{"compound": "CsPb2AlCl8", "space_group": "P-1", "method": "r²SCAN+rVV10", "nearest neighbours (Al–Cl) [Å]": 2.31, "nearest neighbours (Pb–Cl) [Å]": 2.75, "nearest neighbours (Cs–Cl) [Å]": 3.47}